Simulation summary

Crystal; Method; Remark; Result
orthorhombic P(010) covered by cubic NaCl(110); r2SCAN+rVV10; -; "work of separation per unit area 0.252 J/m²; minimum interfacial distance 3.19 Å; interface dipole (ID) 0.0978 eV"
F-43m GaP(110) on Pa-3 RuTe2(110); r2SCAN+rVV10; -; "work of separation per unit area 1.14 J/m²; minimum interfacial distance 2.46 Å; interface dipole (ID) 0.517 eV"
hexagonal NbB2(0001) covered by bcc Na(110), fit 4; r2SCAN+rVV10; -; "work of separation per unit area 2.07 J/m²; minimum interfacial distance 2.56 Å; CPD -3.41 eV"
trigonal BaMg2P2(0001) covered by PbFCl-type BaHBr(001); r2SCAN+rVV10; -; "work of separation per unit area 0.28 J/m²; minimum interfacial distance 2.85 Å; interface dipole (ID) -0.10 eV"
cubic KMgF3(100) covered by scheelite-type SrZnF4(001); r2SCAN+rVV10; -; "work of separation per unit area 1.06 J/m²; minimum interfacial distance 2.01 Å; interface dipole (ID) -0.540 eV"
monoclinic InTaO4(110) covered by cubic La2Hf2O7(110); r2SCAN+rVV10; -; "work of separation per unit area 1.59 J/m²; minimum interfacial distance 2.08 Å; interface dipole (ID) -1.13 eV"
Pnma Ca2SiO4(100) on F-43m AlAs(110); r2SCAN+rVV10; -; "work of separation per unit area 0.64 J/m²; minimum interfacial distance 1.82 Å; interface dipole (ID) -1.70 eV"
orthorhombic AlGaN2(010) [wurtzite (10-10)] covered by hexagonal TiB2(0001); r2SCAN+rVV10; this method failed a lab check: work of separation; work of separation per unit area 4.12 J/m²
cubic Si(100) covered by cubic RuS2(100); r2SCAN+rVV10; -; "work of separation per unit area 1.75 J/m²; minimum interfacial distance 2.40 Å; interface dipole (ID) -0.09 eV"
cubic BAs(111)B covered by cubic BeS(111)A, fit 4; r2SCAN+rVV10; -; "work of separation per unit interface area 2.85 J/m²; minimum distance across the interface 2.06 Å"
cubic PbTe(100) covered by rhombohedral GaF3(10-14); r2SCAN+rVV10; -; "work of separation per unit area 0.22 J/m²; minimum interfacial distance 2.94 Å; interface dipole (ID) 0.52 eV"
orthorhombic InPO4(010) covered by rhombohedral RbHoS2(0001); r2SCAN+rVV10; -; "work of separation per unit area 0.527 J/m²; minimum interfacial distance 2.83 Å; interface dipole (ID) -4.00 eV"